Computed values

Crystal, Symmetry, Case, Method, Remark, Result
Ru₃PtNi₂, Pmma, -, SevenNet-0 (machine-learned potential), without LO-TO splitting, highest Γ-point phonon frequency 239 cm-1
Pt₃Au₂In₈, Cmmm, -, DFT (r2SCAN), -, cell volume per atom 21.4 A^3/atom
Sr₄LaFe₄CrO₁₅, Cm, -, DFT (r2SCAN), -, maximum atomic magnetic moment μ_max 3.30 μ_B; Js 0.56 T; spin polarization ratio at the Fermi energy (absolute value) 11 %; min(E_non-FM) − EFM -69 meV per magnetic atom
Sr2CN2F2, P-3m1, "(11-20) surface, 10.0 Å film", optB88-vdW, -, surface ionization energy 4.15 eV
CaLaPd₂Cu₂, P3̄m1, -, DFT (r2SCAN), -, La 5d electron count per atom (filled states) 2.1; mean energy of the filled lanthanum 5d states measured from the Fermi level -2.55 eV; La 4f electron count per atom (filled states) 0.2; mean energy of the filled lanthanum 4f states measured from the Fermi level -2.22 eV; Pd 4d electron count per atom (filled states) 9.5; mean energy of the filled palladium 4d states measured from the Fermi level -3.09 eV
Ac₂NI₃, C2/m, -, r2SCAN+rVV10, -, Vzz at the N nucleus 2.18 ×10²¹ V/m²; quadrupole asymmetry parameter for nitrogen 0.16; size of the N NMR quadrupolar coupling CQ 1.08 MHz; maximum nitrogen nuclear quadrupole resonance (NQR) frequency 0.851 MHz
La6RuAu5, Immm, -, DFT (r2SCAN), -, lightness in the CIE L*a*b* color space 82; a* coordinate in CIELAB color space -4; b* value 10; chroma in the CIE L*a*b* colour space 11
Pt₇Ag, Fm3̄m, -, GFN1-xTB (tight binding), without LO-TO splitting, highest Γ-point phonon frequency 179 cm-1
CsTiO₆I, P312, -, r2SCAN+D3(BJ), -, heat of formation -1.72 eV/atom
NaSrI₂Br, Pnma, -, DFT (r2SCAN), -, G 9 GPa; elastic modulus (E) 25 GPa
LaMgGe (101), P4/nmm, "top layer La, then Mg", DFT (r2SCAN), -, outward relaxation of surface La atoms relative to the slab center -0.23 angstrom
Cs₂LaF₅ (111), Pnma, -, DFT (r2SCAN), -, specific surface energy 0.29 J m-2